* BaRu2O6 in P-31m: r²SCAN magnetic moment 0.00 μB/formula unit
* NaLiMgTe2 in P3m1: r²SCAN+rVV10 magnetic moment 0.00 μB/formula unit
* CsFeO2 in I-42d: r²SCAN+rVV10 magnetic moment 0.00 μB/formula unit
* RuCo3GeSi3 in R3: GGA-PBEsol (remark: another spin order may be lower) magnetic moment 0.9 μB/formula unit
* Cs2InCl4 in C2/m: r²SCAN+rVV10 magnetic moment 0.00 μB/formula unit
* Nd2Zn5Ge3 in P4mm: r²SCAN (remark: 4f moments left out) magnetic moment 0.00 μB/formula unit
* MgCoSn2V3(PO4)6 in P1: r²SCAN+U magnetic moment 2.00 μB/formula unit
* PbLu2S4 in Pnma: r²SCAN+rVV10 magnetic moment 0.00 μB/formula unit
* In2Zr6As3S6 in P63/m: r²SCAN magnetic moment 0.00 μB/formula unit
* Ba3FeNiO6 in R-3c: PBE+U (remark: another spin order may be lower) magnetic moment 4.00 μB/formula unit
* PtBeZn in Cmcm: r²SCAN magnetic moment 0.00 μB/formula unit
* Ta2Os5GeB2 in P4/mbm: r²SCAN magnetic moment 0.00 μB/formula unit
* EuPdGe3 in I4mm: GGA-PBEsol (remark: other calculations of this phase find no net moment) magnetic moment 6.73 μB/formula unit
* UCo2Si2 in Fmmm: optB86b-vdW+SOC magnetic moment 0.01 μB/formula unit
* AlMoCo4 in F-43m: GGA-PBEsol (remark: another spin order may be lower) magnetic moment 0.87 μB/formula unit
* Co2Hf2NbN5 in Cm: r²SCAN magnetic moment 0.00 μB/formula unit
* La3Ir2 in R-3: r²SCAN (remark: the magnetic order is undecided) magnetic moment 0.1 μB/formula unit
* Li4BaCu2 in P4/mmm: r²SCAN magnetic moment 0.00 μB/formula unit
* MgTeO3 in R-3: GGA-PBE magnetic moment 0.00 μB/formula unit
* Lu2TiO5 in Pnma: HSE magnetic moment 0.00 μB/formula unit
* CoRuAl in P3m1: GGA-PBEsol (remark: another spin order may be lower) magnetic moment 1.44 μB/formula unit
* tetragonal tantalum oxide phosphate: r²SCAN+rVV10 magnetic moment 0.00 μB/formula unit
* Ag2Cr3Se6Te in P-62m: rev-vdW-DF2 (remark: another spin order may be lower) magnetic moment 1.86 μB/formula unit
* BaOsF6 in R-3m: HSE (remark: another spin order may be lower) magnetic moment 2.0 μB/formula unit